{"formula": "SnGaZr4C2", "sg": "#187", "xc": "MS-B86bl", "mean atomic volume [Å^3/atom]": 17.5}
{"formula": "Rh2Y5", "sg": "#15", "xc": "r2SCAN", "heat of formation [eV per atom]": -0.59}